DFT-r2SCAN predicts that Ti2Be17 (R-3m) has a field gradient Vzz (Ti) of 0.07 ×10²¹ V/m², a field gradient's asymmetry (Ti) of 0.00, a quadrupole coupling size (Ti) of 0.412 MHz and a highest NQR line (Ti) of 0.088 MHz.